DFT results

Task: estimate the LDA result for a 2D sheet of ZrS2 (R-3m, no. 166) (3L).
Answer: cleaving energy 0.17 J/m^2

Q: What does r²SCAN+rVV10 give for a 2D sheet of ordered NiTe0.5Se1.5 (R-3m, no. 166) (2L)?
A: The cleaving energy is 0.47 J/m^2.